Computed values

## 4Hb-tantalum disulfide, (0001) plane strained biaxially by -0.5%
HSE06+D3(BJ) results
min. optical phonon freq. at Γ (imag. as negative): 26.23 1/cm

## BiLiS in P2_1/m, monoclinic
vdW-DF2 results
min. optical phonon freq. at Γ (imag. as negative): 23.49 1/cm

## Zn2AgHf in Fm-3m, cubic
PET-OMat-S (machine-learned potential) results
min. optical phonon freq. at Γ (imag. as negative): 106.4 1/cm

## AlGaAu2O4 in P-6m2, hexagonal
PET-OMAD-S+D3(BJ) (machine-learned potential) results
min. optical phonon freq. at Γ (imag. as negative): 26.83 1/cm
isotropic average of the lattice thermal conductivity tensor at room temperature: 27.93 W/(m K)
κL perpendicular to c at room temperature: 30.35 W/(m K)
κL,c(300 K): 23.10 W/(m K)
average lattice thermal conductivity of the isotopically pure crystal at room temperature: 28.09 W/(m K)

## Al5NiCo in Cm, monoclinic
EAM (force field) results
min. optical phonon freq. at Γ (imag. as negative): 108.3 1/cm

## Cd2ZnMgTe4 in Cm, monoclinic, (010) plane strained biaxially by -1.5%
r²SCAN results
min. optical phonon freq. at Γ (imag. as negative): 30.17 1/cm
mean high-frequency relative permittivity: 6.849
mean long-wavelength refractive index: 2.617

## Sn2Cs2Cl5I in Amm2, orthorhombic, (001) plane strained biaxially by +2%
MACE-MPA-0 (machine-learned potential) results
min. optical phonon freq. at Γ (imag. as negative): -107.6 1/cm

## AlInCaF6 in P312, trigonal
PBEsol results
min. optical phonon freq. at Γ (imag. as negative): 48.05 1/cm